DFT results

The (110) surface plane of tetragonal V$_{2}$O(PO$_{4}$) (half a layer of OP termination above V$_{2}$O$_{4}$) was studied in r²SCAN, where its moment within spheres of topmost atoms (V) equals 1.50 μB.